Q: What does r2SCAN meta-GGA give for RhPdGe2 (Pmn21)?
A: The unscreened Drude plasma energy is 3.74 eV, the minimum principal-axis bare plasma energy ħω_p,min is 2.98 eV, the energy of the lowest plasmon mode is 18.72 eV, the α$_s$ (opaque sample) is 48 %, the luminous transmittance of a 10 nm thick film is 20 % and the spectral width of the hyperbolic regime is 0.00 eV.

Q: What does r2SCAN meta-GGA give for AuPt$_3$Ca$_4$ (Pmm2)?
A: The unscreened Drude plasma energy is 3.75 eV, the minimum principal-axis bare plasma energy ħω_p,min is 2.70 eV, the energy of the lowest plasmon mode is 9.20 eV, the α$_s$ (opaque sample) is 51 %, the luminous transmittance of a 10 nm thick film is 27 % and the spectral width of the hyperbolic regime is 0.04 eV.

Task: estimate the r2SCAN meta-GGA result for Ni$_4$Pr$_3$Ge$_4$ (Immm).
Answer: unscreened Drude plasma energy 3.70 eV, minimum principal-axis bare plasma energy ħω_p,min 2.80 eV, energy of the lowest plasmon mode 14.78 eV, Q$_{LSP}$ (−ε′/ε″) at 633 nm 0.26, α$_s$ (opaque sample) 41 % and luminous transmittance of a 10 nm thick film 36 %

Q: What does r2SCAN meta-GGA give for AlGaPd$_4$Zr$_2$ (P$\bar{3}$m1)?
A: The unscreened Drude plasma energy is 4.56 eV, the minimum principal-axis bare plasma energy ħω_p,min is 3.58 eV, the energy of the lowest plasmon mode is 13.77 eV, the α$_s$ (opaque sample) is 48 %, the luminous transmittance of a 10 nm thick film is 27 % and the spectral width of the hyperbolic regime is 0.00 eV.

Task: estimate the r2SCAN meta-GGA result for Sn$_3$Pt$_4$SrBa$_2$ (P$\bar{4}$m2).
Answer: unscreened Drude plasma energy 3.18 eV, minimum principal-axis bare plasma energy ħω_p,min 2.48 eV, energy of the lowest plasmon mode 11.60 eV, Q$_{LSP}$ (−ε′/ε″) at 633 nm 0.44, α$_s$ (opaque sample) 47 % and luminous transmittance of a 10 nm thick film 45 %

Q: What does r2SCAN meta-GGA give for IrCo$_5$Fe$_2$ (I4/mmm)?
A: The unscreened Drude plasma energy is 5.18 eV, the minimum principal-axis bare plasma energy ħω_p,min is 4.94 eV, the energy of the lowest plasmon mode is 15.62 eV, the Q$_{LSP}$ (−ε′/ε″) at 633 nm is 0.18, the α$_s$ (opaque sample) is 35 % and the luminous transmittance of a 10 nm thick film is 21 %.

Task: estimate the r2SCAN meta-GGA result for FeMnScC$_2$ (I$\bar{4}$m2).
Answer: unscreened Drude plasma energy 4.17 eV, minimum principal-axis bare plasma energy ħω_p,min 3.87 eV, energy of the lowest plasmon mode 12.61 eV, α$_s$ (opaque sample) 45 %, luminous transmittance of a 10 nm thick film 25 % and spectral width of the hyperbolic regime 0.00 eV

Task: estimate the r2SCAN meta-GGA result for Sc4Ru3Pt (R-3m).
Answer: unscreened Drude plasma energy 6.24 eV, minimum principal-axis bare plasma energy ħω_p,min 6.15 eV, energy of the lowest plasmon mode 11.58 eV, Q$_{LSP}$ (−ε′/ε″) at 633 nm 0.07, α$_s$ (opaque sample) 42 % and luminous transmittance of a 10 nm thick film 33 %

Q: What does r2SCAN meta-GGA give for Ir$_5$RuNb$_6$ (C2/m)?
A: The unscreened Drude plasma energy is 7.01 eV, the minimum principal-axis bare plasma energy ħω_p,min is 6.87 eV, the energy of the lowest plasmon mode is 13.11 eV, the α$_s$ (opaque sample) is 35 %, the luminous transmittance of a 10 nm thick film is 12 % and the spectral width of the hyperbolic regime is 0.00 eV.

Q: What does r2SCAN meta-GGA give for In$_3$Au$_3$AgPd$_2$ (P$\bar{6}$2m)?
A: The unscreened Drude plasma energy is 6.51 eV, the minimum principal-axis bare plasma energy ħω_p,min is 6.12 eV, the Q$_{LSP}$ (−ε′/ε″) at 633 nm is 1.4, the α$_s$ (opaque sample) is 26 %, the luminous transmittance of a 10 nm thick film is 40 % and the spectral width of the hyperbolic regime is 0.00 eV.

Task: estimate the r²SCAN+rVV10 result for La$_2$GeBi (Cmcm).
Answer: unscreened Drude plasma energy 2.25 eV, minimum principal-axis bare plasma energy ħω_p,min 1.79 eV, energy of the lowest plasmon mode 12.93 eV, α$_s$ (opaque sample) 57 %, luminous transmittance of a 10 nm thick film 33 % and spectral width of the hyperbolic regime 0.00 eV

Task: estimate the r2SCAN meta-GGA result for In$_{11}$Y$_3$ (Immm).
Answer: unscreened Drude plasma energy 4.21 eV, minimum principal-axis bare plasma energy ħω_p,min 3.97 eV, energy of the lowest plasmon mode 11.58 eV, Q$_{LSP}$ (−ε′/ε″) at 633 nm 0.45, α$_s$ (opaque sample) 29 % and luminous transmittance of a 10 nm thick film 15 %